r2SCAN+U gives AgCoIrF6 (space group P-31c) (at 300 K) a median phonon group velocity (heat-carrying modes, minimum-κ direction) of 1.1 km s⁻¹ and a median lifetime of heat-carrying phonons along the direction of lowest thermal conductivity of 7.1 ps.

r2SCAN meta-GGA predicts that monoclinic ScIn₃S₆ (space group P2₁/m, #11) (for T = 300 K) has a median phonon group velocity (heat-carrying modes, minimum-κ direction) of 1.6 km s⁻¹ and a median lifetime of heat-carrying phonons along the direction of lowest thermal conductivity of 9.0 ps.

r2SCAN+U predicts that hexagonal CrSnO₂ (space group P6₃/mmc, #194) (for T = 300 K) has a median velocity of phonons carrying heat along the best-conducting direction of 3.5 km s⁻¹ and a median lifetime of phonons carrying heat along the best-conducting direction of 6.6 ps.